DFT results

| Formula | Space group | Functional | Remark | Result |
|---|---|---|---|---|
| W2MoTiSi5 | Cm | LAK | - | conventional cell volume 254.9 Å³; number of formula units Z 2 |
| MgLa3N | Pm-3m | r2SCAN | - | cell volume V 139.1 Å³; number of atoms in the cell 5 |
| Sr5CdO6 | Pmmm | PBEsol | - | unit cell volume (12 atoms) 194.5 Å³ |
| Pd3Au2Sn2 | R-3m | r2SCAN | - | volume of the unit cell (hexagonal axes, Z = 3) 374.6 Å³ |
| CuGa3As2Te2 | P-4m2 | r²SCAN+rVV10 | - | unit cell volume (8 atoms) 197.0 Å³; volume per atom 24.63 Å³ |
| Bi2OSe2 | C2/m | LDA | - | volume of the conventional unit cell 486.7 Å³; number of atoms in the cell 20 |
| K2Pt2In | C2/c | r²SCAN+rVV10 | - | cell volume (20 atoms) 525.8 Å³; volume per atom 26.29 Å³ |
| YGaAlN3 | P2_1 | PBEsol | - | unit-cell volume 152.7 Å³; number of atoms in the cell 12; volume per atom 12.72 Å³ |
| TaNb2N3 | Immm | PET-MAD-S 1.6 (machine-learned potential) | - | unit-cell volume 130.3 Å³; number of atoms in the cell 12 |
| TaTiRu2 | P4/mmm | LDA | - | cell volume (Z = 1) 58.26 Å³; volume per atom 14.56 Å³ |
| spinel Ni2GeO4 | - | rigid-ion Morse (force field) | - | conventional cell volume (56 atoms) 567.5 Å³ |
| Rb2BeSiTe2Se2 | Fdd2 | r²SCAN+rVV10 | - | unit cell volume 2089 Å³; number of atoms in the cell 64 |
| BiMnGeO5 | C2/c | r²SCAN+U | - | volume of the unit cell (32 atoms) 402.6 Å³; volume per atom 12.58 Å³ |
| D03 Fe3Ga | - | r2SCAN | doubtful | volume of the unit cell 196.9 Å³; number of formula units Z 4 |
| Ti10Ga3Sb3 | P-62m | r2SCAN | - | unit cell volume (16 atoms) 280.6 Å³ |
| LaNiPt3Ga6 | P-6m2 | SevenNet-0 (machine-learned potential) | - | cell volume V 189.5 Å³; number of atoms in the cell 11; volume per atom 17.23 Å³ |
| phi-AgIn2 | I4/mcm | PET-MAD-S 1.6 (machine-learned potential) | - | volume of the conventional unit cell (12 atoms) 270.1 Å³ |
| TlVF6 | R-3m | PET-MAD-S 1.6 (machine-learned potential) | - | unit cell volume (hexagonal axes) 367.0 Å³; number of formula units Z 3 |
| AuAgAl | R3m | PBEsol | - | conventional cell volume (hexagonal axes) 148.8 Å³; number of atoms in the cell 9 |
| 3C-SiC | - | LDA | - | cell volume V 80.59 Å³; number of formula units Z 4; volume per atom 10.07 Å³ |
| ZrFe5B2 | Immm | r2SCAN | - | volume of the conventional unit cell (Z = 2) 178.9 Å³ |
| NbGa | Cmcm | r2SCAN | - | unit cell volume 131.8 Å³; number of formula units Z 4 |
| 2H-VSe2 | P6_3/mmc | HSE06+D3(BJ) | - | unit cell volume 112.9 Å³; number of formula units Z 2 |
| WO3 | P4/nmm | PW91 | - | unit cell volume (Z = 2) 114.0 Å³ |
| CoAgSb6 | R-3 | HSE06 | - | unit cell volume (hexagonal axes, 24 atoms) 582.2 Å³ |
| BaAg2AlSe4 | I-42m | MS0 | - | volume of the unit cell (16 atoms) 418.0 Å³ |
| MgZnO2 | Pmc2_1 | r2SCAN | - | volume of the unit cell (8 atoms) 94.48 Å³ |
| RbBO2 | R-3c | r²SCAN+D3 | - | unit cell volume (hexagonal axes, Z = 18) 1135 Å³ |
| zinc-blende HfC | F-43m | PBEsol | - | unit cell volume (8 atoms) 126.3 Å³ |
| BaSrTa2O6 | Fm-3m | SevenNet-0 (machine-learned potential) | - | volume of the unit cell (40 atoms) 552.8 Å³ |
| anosovite-type Ta3N5 | - | PBE0+SOC | - | volume of the unit cell 406.6 Å³; number of formula units Z 4; volume per atom 12.71 Å³ |
| PdCrSbO6 | P42nm | r²SCAN+U | - | cell volume V (Z = 2) 193.1 Å³; volume per atom 10.73 Å³ |